Simulation summary

La₄Rh₇As₆ (lanthanum rhodium arsenide) (Im3̄m, cubic) was studied in DFT-r2SCAN, where its nearest neighbours (Rh–As) equals 2.62 Å and its nearest neighbours (La–Rh) equals 3.05 Å. the La-Ir-Sn compound LaIr₆Sn₄ (P6̄m2, hexagonal) was studied in DFT-r2SCAN, where its mean interband ε2 from 800 to 2500 nm equals 30. Within DFT-r2SCAN, La3RhPd2In3 (P-62m) is found to have a wavelength (dip in reflectance) of 420 nm and a reflectance (dip in reflectance) of 43 %. the La-Rh-Pd-Sn compound La₂Rh₃PdSn₄ (P4̄m2, tetragonal) was studied in DFT-r2SCAN, where its states at Fermi level with spin-orbit coupling equals 0.67 per eV per atom. Na9Ir8O24 (P-1) was studied in DFT-r2SCAN, where its density equals 7.03 g/cm³, its energy above competing phases equals 27 meV/atom, its cohesive energy equals 4.49 eV/atom and its states at Fermi level equals 0.21 per eV per atom. (NH₄)₂Mn(H₂P₂O₇)₂·2H₂O (P1̄, triclinic) was studied in r2SCAN+U+rVV10, where its electron mass (at 14° from [011]) equals 0.50 m_e, its electron mass (at 20° from the normal to the bc plane) equals 0.51 m_e and its electron mass (at 24° from [1−11]) equals 0.53 m_e. Within r2SCAN+U, GdMgNaO₆W (P2₁, monoclinic) is found to have a shear modulus of 76 GPa and a Young's modulus of 192 GPa. The (01-18) surface of calcite-type VBO3 (R-3c) (ending in O over VBO) was studied in r2SCAN+U, where its surface energy equals 1.4 J/m². Within r2SCAN+rVV10, CsF(110) (Fm3̄m) on top of Ag₂SeO₄(011) (Fddd) is found to have a work of separation of 0.723 J/m², a shortest distance across of 2.31 Å and an interface dipole of -1.79 eV. Within DFT-r2SCAN, CsH₅O₈P₂ (P1̄, triclinic) (-1.5% biaxial strain in the (100) plane) is found to have an electron effective mass of 0.50 electron masses. Within HSE06+D3, F₄Xe (I4/m, tetragonal) (+3% shear strain between [001] and [110]) is found to have a computed band gap of 5.3 eV. Within DFT-r2SCAN, the Co-Ni-Be compound CoNi₃Be₄ (Im3̄m, cubic) is found to have a density of 6.55 g/cm³, an energy above competing phases of -7 meV/atom, a cohesive energy of 4.67 eV/atom and a states at Fermi level of 0.14 per eV per atom. MnNbO3 (P-1) was studied in GW (G0W0 from r2SCAN), where its computed least direct gap equals 1.83 eV, its computed band gap with spin-orbit coupling equals 1.64 eV, its quasiparticle weight at valence top equals 0.73 and its quasiparticle weight at conduction bottom equals 0.74. BaBr₂Cl₂Cs₂ (I4/mmm, tetragonal) was studied in HSE06+BSE, where its binding energy of the lowest direct exciton equals 1.169 eV, its energy of the lowest bright exciton equals 4.243 eV and its refractive index at 589 nm with excitons equals 1.748. Within DFT-r2SCAN, the La-Y-Fe compound La₂YFe₉ (R3̄m, rhombohedral) is found to have a volume of 16 Å³ per atom. Within r2SCAN+rVV10, C₁₄H₁₉NO₅ (P1, triclinic) is found to have an electrons per atom (filled shells, N 2p) of 3.3 and a band centre from the valence band top (filled shells, N 2p) of -4.76 eV. Within r2SCAN+rVV10, Pm-3n Nb3Ge(110) on Fm-3m Na2S(110), fit 2 is found to have a shortest distance across of 2.50 Å and an interface dipole of 1.57 eV. F₂Gd₂OSe (P6₃/m, hexagonal) was studied in DFT-r2SCAN, where its distance to the next valence band of its spin equals 0.00 eV. the Y-Ga-Sn compound YGaSn₂ (P4/mmm, tetragonal) was studied in DFT-r2SCAN, where its mean Bader charge (Y) equals 1.56 e, its mean Bader charge (Ga) equals -0.44 e and its mean Bader charge (Sn) equals -0.56 e. Within r2SCAN+U+rVV10, NiSnCl6 (P-31c) is found to have an energy above hull of 0.0 meV/atom, a density of 3.39 g/cm³ and a formation energy with spin-orbit coupling of -1.104 eV/atom. Within DFT-HSE06, an interstitial H atom adjacent to a Zn-on-Ga substitution in monoclinic Ga₂O₃ is found to have a transition level above valence band (+1/0) of 0.66 eV and a transition level below conduction band (+1/0) of 3.52 eV. half-Heusler HfRhSb was studied in DFT-r2SCAN, where its powder d equals 69.6 pm/V, its largest d with pump and harmonic polarised alike equals 95.1 pm/V, its refractive index equals 3.817 and its Miller ratio equals 0.028 pm/V. Within r2SCAN + spin-orbit coupling, electrons in Na₂BeF₄ (sodium beryllium fluoride) (P2₁/c, monoclinic) is found to have a highest power factor over relaxation time (300 K) of 3.4 ×10¹⁰ W/(m K² s), a highest power factor over relaxation time (600 K) of 9.3 ×10¹⁰ W/(m K² s) and a highest power factor over relaxation time (900 K) of 17 ×10¹⁰ W/(m K² s). Within DFT-PBEsol, ScZrP₂ (scandium zirconium phosphide) (R3̄m, rhombohedral) is found to have a lowest optical phonon at the zone centre (negative if imaginary) of 181.1 cm⁻¹, a resistivity from phonons at 300 K (in the basal plane) of 17.75 μΩ cm, a resistivity from phonons at 300 K (along c) of 18.78 μΩ cm, an electron-phonon coupling constant λ of 0.367 and an electrons' mean free path at 300 K of 7.291 nm. Within DFT-r2SCAN, ω-Nb is found to have a lowest optical phonon at the zone centre (negative if imaginary) of -162.1 cm⁻¹. Within DFT-r2SCAN, Y₂N (yttrium nitride) (R3̄m, rhombohedral) is found to have a lowest optical phonon at the zone centre (negative if imaginary) of 32.91 cm⁻¹. Within DFT-r2SCAN, Mn₂TiGe (manganese titanium germanide) (Fm3̄m, cubic) is found to have a density of 6.83 g/cm³, an energy above competing phases of 160 meV/atom, a cohesive energy of 4.03 eV/atom and a states at Fermi level of 0.56 per eV per atom. Cs₂RbNpBr₆ (cesium rubidium neptunium bromide) (P2₁/c, monoclinic) was studied in r2SCAN+U, where its band centre from the valence band top (filled shells, Np 5f) equals -0.31 eV, its electrons per atom (filled shells, Br 4p) equals 5.6 and its band centre from the valence band top (filled shells, Br 4p) equals -2.29 eV. WAg8 (I4/mmm) was studied in SevenNet-l3i5 (machine-learned potential), where its lowest optical phonon at the zone centre (negative if imaginary) equals -49.83 cm⁻¹. Within DFT-HSE06, ordered Ba₀.₅Ca₀.₅N₆ (Pm, monoclinic) is found to have a computed band gap of 5.0 eV. the Sc-Pd compound Sc₃Pd₄ (R3̄, rhombohedral) was studied in DFT-r2SCAN, where its interband ε2 (0.5 eV) equals 97, its interband ε2 (0.75 eV) equals 69, its interband ε2 (1 eV) equals 39, its interband ε2 (1.25 eV) equals 21, its interband ε2 (1.5 eV) equals 14 and its interband ε2 (2 eV) equals 10. Within DFT-r2SCAN, L21 Fe₂GaTi is found to have an interband ε2 (3 eV) of 19 and an interband ε2 (5 eV) of 9.7.